DFT results

tetragonal AgPb₂Cl₆ (#136) / r2SCAN+rVV10 / number of 4d electrons per silver atom in filled states 9.7 / DOS-weighted average of E − EF over occupied Ag 4d states -2.64 eV / number of 6s electrons per lead atom in filled states 1.9 / DOS-weighted average of E − EF over occupied Pb 6s states -6.37 eV / number of 6p electrons per lead atom in filled states 1.3 / number of 3p electrons per chlorine atom in filled states 5.5
trigonal Ba₃BiFe₂O₈ (#164) / r2SCAN+U (remark: has imaginary modes) / frequency of the most unstable phonon mode -101 1/cm / max. phonon frequency 821 1/cm / highest zone-center longitudinal optical phonon frequency 815 1/cm
monoclinic Ba₂BiPdO₆ (#12) / r²SCAN / B/G 3.26 / longitudinal sound velocity 4.41 km s⁻¹ / transverse wave speed cT 2.06 km s⁻¹ / mean acoustic wave velocity 2.32 km s⁻¹ / Debye characteristic temperature 273 K / minimum lattice thermal conductivity 0.74 W/m·K
monoclinic RbFe₂PdCl₈ (#12) / r2SCAN+U+rVV10 / computed E_gap 0.80 eV
monoclinic V₂O₅ (#9), Liᵢ / r2SCAN with HSE06 band edges (remark: further charges may be stable) / ε(+/0) − Ev 2.62 eV / Ec − ε(+/0) 0.36 eV
tetragonal CoIrAl₂ (#123) / r²SCAN / CIELAB lightness L* 75 / CIE a* 0.00 / CIELAB b* (+ yellow, − blue) 5 / C* value in CIELAB color space 5
Pmc2₁ ScAlN₂(110) [wurtzite (10-10)]/F4̄3m SiGe(110) / r2SCAN+rVV10 / ideal work of separation 1.79 J/m² / minimum interfacial distance 1.78 angstrom / interface dipole -2.17 eV
Li2HgZnF6 (R3) / r²SCAN / hole effective mass mh* in the (001) plane 6.3 mₑ / hole effective mass along c 4.9 mₑ
ReB2-type MnB₂(101̄0) / r²SCAN / vacuum work function 4.13 eV [measured: MnB2 (P6/mmm): work function 4.14 eV (probably effective work function, thermionic emission)]
kesterite-type Cu₂MgSnSe₄ / r²SCAN / mass density 5.07 g/cm3 / energy relative to the most stable decomposition products 21 meV atom⁻¹ / cohesive energy per atom 3.47 eV/atom [measured: Cu2MgSnSe4 (tetragonal, I-42m): density 5.188 g/cm³ (polycrystal, directly measured)]
GaAl3P4 (P-43m), P on Al's site / r2SCAN with HSE06 band edges / ZPL energy for hole capture by the +1 charge state 1.26 eV / reorganisation energy λ for hole capture by a centre of charge +1 0.24 eV / mean phonon energy of the q → q + 1 hole-capture transition with q = +1 41 meV / lower bound on the Huang–Rhys factor S for hole capture in charge state +1 5.8 / classical barrier ΔEb for non-radiative hole capture in the +1 charge state 1.10 eV / free-to-bound emission peak (radiative hole capture, initial q = +1) 1.02 eV
cubic U₄Tc₇Si₆ (#229) / r²SCAN / number of 3p electrons per silicon atom in filled states 2.5 / DOS-weighted average of E − EF over occupied Si 3p states -3.23 eV